First-principles data

Within r2SCAN+D3(BJ), ThSe2Cl2 in C2/m, monoclinic is found to have a shortest distance from Cl to its first shell of neighbours of 2.782 Å and a longest distance from Cl to its first shell of neighbours of 2.825 Å.